Simulation summary

compound	space group	theory	result
Zr2HfS3Se3	Cm, no. 8	HSE06+D3	cell volume 442.0 Å³; number of atoms in the cell 18
Cu7Ti5B8	Pmmm, no. 47	PBE	cell volume 204.8 Å³; number of formula units Z 1
In3Al	I4/mmm, no. 139	r2SCAN	cell volume 191.9 Å³; number of formula units Z 2
V2NaCsCl8	R-3, no. 148	r²SCAN+U+rVV10	cell volume (hexagonal axes) 1010 Å³; number of formula units Z 3; volume per atom 28.06 Å³
CoSc2CGe	C2/m, no. 12	r2SCAN	cell volume (Z = 4) 281.3 Å³
RbGdW2O8	C2/c	PBE+U	cell volume 688.8 Å³; number of atoms in the cell 48; volume per atom 14.35 Å³
SnBiSbTe4	R3m, no. 160	optPBE-vdW	cell volume (hexagonal axes, Z = 3) 734.5 Å³
Pd4Gd2Si3Ge	Amm2, no. 38	SevenNet-0 (machine-learned potential)	cell volume 356.5 Å³; number of formula units Z 2
Pt3Fe	Pmmm, no. 47	r2SCAN	cell volume (4 atoms) 58.84 Å³
Ta2W	Fmmm	EAM (force field)	cell volume 205.9 Å³; number of atoms in the cell 12; volume per atom 17.16 Å³
Y5BS4	C2/m, no. 12	r2SCAN	cell volume 420.4 Å³; number of formula units Z 2
Al4InN5	Imm2, no. 44	LDA	cell volume 221.9 Å³; number of atoms in the cell 20
BiSnCsI6	P-31c, no. 163	PBEsol	cell volume 925.1 Å³; number of formula units Z 2
ZrWSi4	C2/m	PBE	cell volume 182.7 Å³; number of atoms in the cell 12; volume per atom 15.22 Å³
K2NiF4-type calcium orthogermanate	I4/mmm, no. 139	r2SCAN	cell volume 164.0 Å³; number of atoms in the cell 14; volume per atom 11.71 Å³
La4AsTe3	R-3m, no. 166	r2SCAN	cell volume (hexagonal axes) 793.8 Å³; number of atoms in the cell 24